Simulation summary

Co<sub>3</sub>RuSb<sub>8</sub> in P2/m, Mössbauer hyperfine parameters of 99Ru / DFT-r2SCAN / Ru Mössbauer shift δ (w.r.t. Ru metal) -0.55 mm/s / quadrupole coupling eQV_zz at the Ru site 1.28 mm/s / EFG tensor eigenvalue V<sub>zz</sub> for Ru 16.6 ×10²¹ V/m² / asymmetry parameter of the electric field gradient at Ru 0.68